Computed values

trigonal Nb₅V₁₃Au₉C₁₂ (space group P3m1, #156) / r²SCAN / unit-cell volume (78 atoms) 978.1 Å³